Calculated properties

PBE predicts that YScCu2 in Fm-3m (remark: doubtful: it includes the strain energy of another functional's geometry) has an energy relative to the composition-weighted average of YCu and ScCu in their Pm$\bar{3}$m forms of 21.87 meV atom⁻¹.